Computed values

We ran r2SCAN+rVV10 on Te (10-10) [P3121] with a NaCl (100) [Fm-3m] overlayer and found that its work of separation is 0.18 J/m^2, its shortest nearest-neighbor distance across the interface is 3.36 Å and its dipole-induced potential shift at the interface is -0.08 eV.

We ran vdW-DF3-opt1 on In3B5N5P3 (P3m1, #156) and found that its calculated band gap Eg is 0.00 eV.

When Cs2NiPd3F12 (C2/m, #12) is calculated with r2SCAN+U shifted to the HSE06 gap, the calculated E_onset − Eg is 0.10 eV, the direct-transition absorption onset at α = 10 × 10⁴ cm⁻¹ is 2.83 eV, the α_direct at λ = 589 nm is 0.00 per μm and the η_max of an ideal 0.5 μm thick solar cell (direct transitions only) is 12.6 %.

We ran HSE06 + spin-orbit coupling on p-type conduction in SrCa2Te3 (P-3m1, #164) and found that its Seebeck coefficient at 600 K and a carrier concentration of 1e+18 cm⁻³ is 539 μV K⁻¹, its Seebeck coefficient at 600 K and a carrier concentration of 1e+19 cm⁻³ is 343 μV K⁻¹ and its Seebeck coefficient at 600 K and a carrier concentration of 1e+20 cm⁻³ is 161 μV K⁻¹.

When ordered Al0.5Ga0.5Te (P4/mmm, #123) (3/3 superlattice) is calculated with r2SCAN, the crystal density is 5.798 g cm⁻³, the average nearest-neighbour interatomic distance is 2.848 Å, the lattice parameter a is 4.149 Å, the lattice constant c is 17.56 Å, the mean bond length at the Ga site for 6-fold coordination is 2.956 Å and the mean bond length at the Al site for 6-fold coordination is 2.911 Å.

When CaAgN (P42/mmc, #131) is calculated with PET-MAD-S 1.6 (machine-learned potential), the cell volume per atom is 17.5 A^3/atom.

When Zr5Al3C2 (Cmcm) is calculated with r2SCAN, the cell volume per atom is 17.3 A^3/atom.

We ran r2SCAN+rVV10 on PtSeTe on HfSSe (remark: unreliable, as it has next to no gap) and found that its interfacial binding energy (Eb) is 14.56 meV/Å², its van der Waals gap is 3.618 Å and its interface dipole (ID) is -0.159 eV.

When MgPtBi (F-43m, #216) is calculated with r2SCAN, the shear modulus is 32.9 GPa, the elastic modulus is 88.3 GPa, the ν is 0.34, the crystal density is 10.5 g cm⁻³, the bulk modulus of elasticity is 92.1 GPa and the universal anisotropy factor AU is 0.00.

We ran HSE06 + spin-orbit coupling on GaSb/In0.8125Al0.1875As0.8125Sb0.1875 on GaSb(001) and found that its conduction band offset of In0.8125Al0.1875As0.8125Sb0.1875 with respect to GaSb is -0.637 eV, its valence band offset of GaSb with respect to In0.8125Al0.1875As0.8125Sb0.1875 is 0.499 eV, its calculated band gap of GaSb is 0.589 eV and its calculated band gap of In0.8125Al0.1875As0.8125Sb0.1875 is 0.451 eV.

We ran OFR2 on ZrLiSi (P-6m2, #187) and found that its formation energy is -0.43 eV/atom.

When BaCuZnIn (R3m, #160) is calculated with r2SCAN (remark: without LO-TO splitting), the highest phonon wavenumber at q = 0 (without LO–TO splitting) is 171 cm-1.

We ran r2SCAN+U on CoCrV4O12 (P1, #1) and found that its pressure coefficient of the band gap dE_g/dP is -4.9 meV/GPa, its calculated change in band gap per unit volumetric strain is 0.35 eV, its calculated slope of the minimum direct gap vs. ln(V/V0) is 0.44 eV, its logarithmic volume derivative of the magnetic moment is 0.13 and its bulk modulus of elasticity is 72.1 GPa.

We ran r2SCAN+rVV10 on NbOBr2 (C2, #5) (T = 300 K) and found that its third-order anharmonic force in classically sampled thermal configurations as a percent of the harmonic force is 18, its percentage contribution of four-phonon processes to the scattering of heat-carrying phonons is 13 and its percentage contribution of tunneling to thermal conductivity is 3.

When alpha-Zr(SO4)2 (T = 300 K) is calculated with r2SCAN, the third-order anharmonic force in classically sampled thermal configurations as a percent of the harmonic force is 13.

We ran r2SCAN on La2W2C3 (P21/c, #14) and found that its ρλ figure of merit along the worst transport axis is 46.6 ×10⁻¹⁶ Ω m².

When La2Al3Si2 (C2/m, #12) is calculated with r2SCAN, the ⟨V_Bader⟩(La) is 22.6 Å3, the ⟨V_Bader⟩(Al) is 18.6 Å3 and the ⟨V_Bader⟩(Si) is 25.3 Å3.

We ran optB88-vdW on Sn2Ge9Pb (P3m1) and found that its formation energy is 0.09 eV/atom.

When Pd2AuIn2 (P4/mbm, #127) is calculated with r2SCAN, the ε1 at 633 nm is -4.6 and the Im(ε) at 633 nm is 18.

When Ca4BiTe2Br (I4/mmm, #139) (pressurized to 2 GPa) is calculated with r2SCAN, the wavenumber of the lowest-lying optical phonon at the Brillouin zone centre (negative if imaginary) is 53.13 cm-1.

When La2Rh4PdGe3 (P-4m2, #115) is calculated with r2SCAN, the average partial charge on lanthanum by Bader partitioning is 1.61 e, the average partial charge on rhodium by Bader partitioning is -0.72 e, the average partial charge on palladium by Bader partitioning is -0.42 e and the average partial charge on germanium by Bader partitioning is 0.02 e.

When FeGe2O4 (Imma) is calculated with r2SCAN+U, the EFG tensor eigenvalue Vzz for Fe is 16.0 ×10²¹ V/m² and the Fe quadrupolar asymmetry parameter ηQ is 0.10.

We ran r2SCAN on Lu3PtAl3Ge2 (P-62m, #189) and found that its formation energy is -0.94 eV/atom.

When TlTcCl4 (P-1, #2) is calculated with r2SCAN+rVV10, the EFG tensor eigenvalue Vzz for Tl is 5.09 ×10²¹ V/m², the Tl quadrupolar asymmetry parameter ηQ is 0.31, the EFG tensor eigenvalue Vzz for Tc is 22.3 ×10²¹ V/m², the Tc quadrupolar asymmetry parameter ηQ is 0.11, the size of the Tc NMR quadrupolar coupling CQ is 69.6 MHz and the highest ν_NQR(Tc) is 11.6 MHz.

When VWCu2 (P21/m, #11) is calculated with r2SCAN (remark: the magnetic order is undecided), the net magnetic moment μ is 0.00 μB/atom.

When Hf2TiRu (P4/mmm) (+1.5% biaxial strain in the (001) plane) is calculated with MACE-MPA-0 (machine-learned potential), the cell volume per atom is 18.7 A^3/atom.

When K2SnSbH (P21/m, #11) is calculated with r2SCAN+rVV10, the effective mass of holes at 4° to the c-axis is 0.23 m₀, the effective hole mass along a direction tilted 4° from the normal to the b–c plane is 1.2 m₀ and the mh* (∥ b) is 1.3 m₀.

We ran r2SCAN on CuAu4Ga (Cmmm) and found that its closest Au–Ga contact distance is 2.68 Å and its closest Cu–Au contact distance is 2.68 Å.

When W3GaC2 (P63/mmc) (-1.6% biaxial strain in the (0001) plane) is calculated with r2SCAN, the electronic density of states near the Fermi level (within about 0.4 eV) is 0.605 states/eV per atom, the energy relative to the unstrained structure is 8.856 meV per atom and the average of the two in-plane principal stresses (tension taken as positive) is -6.813 GPa.

When Pu2N2F (C2/m, #12) is calculated with r2SCAN shifted to the HSE06 gap, the static index of refraction (electronic only) is 4.62, the ε∞ is 21.3, the real refractive index (589 nm) is 2.16, the optical birefringence (λ → ∞) is 2.031, the birefringence at 589 nm is 0.628 and the direct-transition absorption onset at α = 1 × 10⁴ cm⁻¹ is 0.47 eV.

We ran r2SCAN+rVV10 on HgBeTe2 (P-4m2, #115) and found that its EFG tensor eigenvalue Vzz for Be is 0.133 ×10²¹ V/m², its Be quadrupolar asymmetry parameter ηQ is 0.00, its size of the Be NMR quadrupolar coupling CQ is 0.170 MHz, its highest ν_NQR(Be) is 0.085 MHz and its EFG tensor eigenvalue Vzz for Te is 4.87 ×10²¹ V/m².

We ran TPSS on KAgO2 (Pmmm, #47) and found that its CBM effective mass is 0.78 m₀.